Ge7SiZr4 (No. 8) by PBEsol → density of electronic states g(E) within roughly 0.4 eV on either side of the Fermi level 0.311 states/eV per atom, shear modulus (VRH average) 82.80 GPa, Hill-averaged Young's modulus 202.4 GPa, highest zone-center phonon frequency of the computed cell 280.6 cm⁻¹, alloy formation enthalpy from the Cmcm parent compounds ZrSi2 and ZrGe2 6.288 meV atom⁻¹, ν_VRH 0.222
As4PbS8 (No. 216), 4.5 GPa by r²SCAN → density of electronic states g(E) within roughly 0.4 eV on either side of the Fermi level 0.229 states/eV per atom